Simulation summary

crystal  symmetry  system  method  result
rhombohedral Rh  R3̄m  -  HSE06  lowest ω_opt(Γ) (< 0 if imaginary) 111.9 cm^-1
YAB (YAl₃(BO₃)₄)  R32  electrons in the conduction band  r²SCAN with spin–orbit coupling  Seebeck coefficient α for a doping density of 1e+18/cm³ at 900 K -789 μV K⁻¹; Seebeck coefficient α for a doping density of 1e+19/cm³ at 900 K -591 μV K⁻¹; Seebeck coefficient α for a doping density of 1e+20/cm³ at 900 K -392 μV K⁻¹; Seebeck coefficient α for a doping density of 1e+21/cm³ at 900 K -189 μV K⁻¹
orthorhombic Ag₃PSe₄(010) on top of tetragonal TeO₂(110)  -  -  r²SCAN+rVV10 with HSE06 band edges  barrier height for holes going from Ag₃PSe₄ to TeO₂ 1.15 eV; barrier height for electrons going from TeO₂ to Ag₃PSe₄ -1.65 eV
trigonal Pt₃SSe₂Te₃  P3m1  uniaxial strain ε = +1% along [11̄00]  HSE06+D3(BJ)  cell volume per atom 20.6 A^3/atom
orthorhombic Cu₂GeTe₃  Imm2  -  r²SCAN+SOC  calculated energy band gap 0.00 eV
rhombohedral Bi₂RuFeO₆  R3̄m  -  r2SCAN  net magnetic moment μ 0.60 μB per atom
orthorhombic C₈H₈Cl₂N₄Zn  Ccce  -  r²SCAN+rVV10  Cl a-axis RMS displacement at 298 K 0.162 Å; b-axis RMS displacement of Cl at 298 K 0.144 Å; √⟨u_c²⟩ of Cl at 298 K 0.162 Å
orthorhombic SrHfO₃  Pnma  -  r2SCAN  density-of-states mass of conduction electrons 0.87 m0; N_c at 300 K 2e+19 per cm³; E_CB2 − E_CB1 0.01 eV; valence-band hole effective mass 3.7 m0; hole density-of-states effective mass 9.9 m0; VB effective density of states at 300 K 7.8e+20 per cm³